According to r²SCAN, cubic CoGeRuTi in F-43m has a partial DOS of Ti 3d states at E_F per eV and Ti atom of 0.40, a partial DOS of Co 3d states at E_F per eV and Co atom of 0.34, a partial DOS of Ru 4d states at E_F per eV and Ru atom of 0.33, a partial DOS of Ge 4s states at E_F per eV and Ge atom of 0.015 and a partial DOS of Ge 4p states at E_F per eV and Ge atom of 0.20. At the r²SCAN level, Y2PtZn3 in Pmm2 shows a partial DOS of Y 4d states at E_F per eV and Y atom of 0.90, a partial DOS of Pt 5d states at E_F per eV and Pt atom of 0.15 and a partial DOS of Zn 3d states at E_F per eV and Zn atom of 0.009. At the r²SCAN level, hexagonal Au3Cu3Mn in P63/m shows a partial DOS of Mn 3d states at E_F per eV and Mn atom of 0.31, a partial DOS of Cu 3d states at E_F per eV and Cu atom of 0.084 and a partial DOS of Au 5d states at E_F per eV and Au atom of 0.078. According to r²SCAN, orthorhombic AuBaGa2Si in Imm2 has a partial DOS of Ba 5d states at E_F per eV and Ba atom of 0.37, a partial DOS of Au 5d states at E_F per eV and Au atom of 0.10, a partial DOS of Ga 4s states at E_F per eV and Ga atom of 0.054, a partial DOS of Ga 4p states at E_F per eV and Ga atom of 0.30 and a partial DOS of Si 3p states at E_F per eV and Si atom of 0.30. According to r²SCAN, monoclinic Pd3PtSb in C2/m has a partial DOS of Pd 4d states at E_F per eV and Pd atom of 0.36, a partial DOS of Pt 5d states at E_F per eV and Pt atom of 0.46, a partial DOS of Sb 5s states at E_F per eV and Sb atom of 0.087 and a partial DOS of Sb 5p states at E_F per eV and Sb atom of 0.39. According to r²SCAN, triclinic TaTi2 in P-1 has a partial DOS of Ti 3d states at E_F per eV and Ti atom of 1.10 and a partial DOS of Ta 5d states at E_F per eV and Ta atom of 0.89. At the r²SCAN level, tetragonal Pt11Zr9 in I4/m shows a partial DOS of Zr 4d states at E_F per eV and Zr atom of 0.78 and a partial DOS of Pt 5d states at E_F per eV and Pt atom of 0.19. At the r²SCAN level, tetragonal Al9LaRh2 in I41/amd shows a partial DOS of La 5d states at E_F per eV and La atom of 0.61, a partial DOS of La 4f states at E_F per eV and La atom of 0.18, a partial DOS of Rh 4d states at E_F per eV and Rh atom of 0.28 and a partial DOS of Al 3p states at E_F per eV and Al atom of 0.23. According to r²SCAN+U+rVV10, rhombohedral Ag2Br6MnNa in R3 has a partial DOS of Ag 4d states at E_F per eV and Ag atom of 0.82, a partial DOS of Mn 3d states at E_F per eV and Mn atom of 0.064 and a partial DOS of Br 4p states at E_F per eV and Br atom of 0.57. According to r²SCAN, tetragonal Co2FeNi9 in P4/mmm has a partial DOS of Fe 3d states at E_F per eV and Fe atom of 0.35, a partial DOS of Co 3d states at E_F per eV and Co atom of 0.98 and a partial DOS of Ni 3d states at E_F per eV and Ni atom of 0.74. At the r²SCAN level, monoclinic Ir2La4S in C2/m shows a partial DOS of La 5d states at E_F per eV and La atom of 0.65, a partial DOS of La 4f states at E_F per eV and La atom of 0.055, a partial DOS of Ir 5d states at E_F per eV and Ir atom of 0.10 and a partial DOS of S 3p states at E_F per eV and S atom of 0.069. At the r²SCAN level, LaNiCu2 in Cmcm shows a partial DOS of La 5d states at E_F per eV and La atom of 0.68, a partial DOS of La 4f states at E_F per eV and La atom of 0.090, a partial DOS of Ni 3d states at E_F per eV and Ni atom of 0.45 and a partial DOS of Cu 3d states at E_F per eV and Cu atom of 0.098.